- AgSb2Se3Br in C2/m: r2SCAN+rVV10 heat of formation -0.3 eV/atom
- MgTiN2 in No. 166: r2SCAN+rVV10 heat of formation -1.6 eV/atom
- Ta2WMo3P2 in No. 5: PBEsol heat of formation -0.5 eV/atom
- NaNi2Te3 in R-3m: r2SCAN heat of formation -0.3 eV/atom
- SrSn2Cl6 in No. 62: r2SCAN+rVV10 heat of formation -1.8 eV/atom
- YCu31 in Pm-3m, no spin: r2SCAN heat of formation 0.0 eV/atom
- MnTiF7 in Imma: r2SCAN+U heat of formation -3.2 eV/atom
- BaAg2Bi2 in No. 139: r2SCAN heat of formation -0.5 eV/atom
- TiCoSi in No. 62: r2SCAN heat of formation -0.8 eV/atom
- ordered Ge0.5Si0.5C in No. 115: PET-OMAD-S (machine-learned potential) heat of formation 0.1 eV/atom
- K2CrAs in No. 63: r2SCAN+rVV10 heat of formation -0.3 eV/atom
- PbAl2S4 in No. 97: r2SCAN+rVV10 heat of formation -1.1 eV/atom